Calculated properties

compound  space group  case  method  remark  result
SrAgSn3  I4mm  -  PET-OMat-S (machine-learned potential)  -  elastic tensor component C$_{11}$ 49.37 GPa; elastic tensor component C$_{12}$ 51.93 GPa; elastic tensor component C$_{13}$ 36.20 GPa; elastic tensor component C$_{33}$ 63.43 GPa; elastic tensor component C$_{44}$ 9.36 GPa
CaMg$_2$P$_2$  I4/mmm, tetragonal  -  MACE-MPA-0 (machine-learned potential)  -  elastic tensor component C$_{11}$ 112.8 GPa; elastic tensor component C$_{12}$ 17.04 GPa; elastic tensor component C$_{13}$ 17.67 GPa; elastic tensor component C$_{33}$ 79.07 GPa; elastic tensor component C$_{44}$ -24.53 GPa
barium zirconium trisulfide  R$\bar{3}$c, rhombohedral  -  MACE-MPA-0 (machine-learned potential)  -  elastic tensor component C$_{11}$ 96.12 GPa; elastic tensor component C$_{12}$ 74.69 GPa; elastic tensor component C$_{13}$ 47.21 GPa; elastic tensor component C$_{33}$ 98.45 GPa; elastic tensor component C$_{44}$ -21.85 GPa
SrTiCl6  R-3m  -  PBEsol  -  elastic tensor component C$_{11}$ 2.74 GPa; elastic tensor component C$_{12}$ 1.02 GPa; elastic tensor component C$_{13}$ 4.06 GPa; elastic tensor component C$_{33}$ 62.11 GPa; elastic tensor component C$_{44}$ 2.94 GPa
RbSeTl  F$\bar{4}$3m, cubic  -  SevenNet-0 (machine-learned potential)  -  elastic tensor component C$_{11}$ 29.73 GPa; elastic tensor component C$_{12}$ 13.67 GPa; elastic tensor component C$_{44}$ -3.51 GPa
At$_2$Cl$_2$Cs$_2$Ge  I4/mmm, tetragonal  same cell size and shape as Cs$_2$SnCl$_2$At$_2$  PET-MAD-S 1.6 (machine-learned potential)  -  elastic tensor component C$_{11}$ 17.28 GPa; elastic tensor component C$_{12}$ 10.38 GPa; elastic tensor component C$_{13}$ 1.01 GPa; elastic tensor component C$_{33}$ 17.22 GPa; elastic tensor component C$_{44}$ -1.17 GPa
IrMgPtTi  F$\bar{4}$3m, cubic  -  PET-OMat-S (machine-learned potential)  doubtful: the cell is unstable against strain in DFT  elastic tensor component C$_{11}$ 115.8 GPa; elastic tensor component C$_{12}$ 202.3 GPa; elastic tensor component C$_{44}$ 86.75 GPa
LiO$_2$Y  P4/nmm, tetragonal  -  MACE-MPA-0+D3(BJ) (machine-learned potential)  -  elastic tensor component C$_{11}$ 172.5 GPa; elastic tensor component C$_{12}$ 58.42 GPa; elastic tensor component C$_{13}$ 53.04 GPa; elastic tensor component C$_{33}$ 214.4 GPa; elastic tensor component C$_{44}$ -29.62 GPa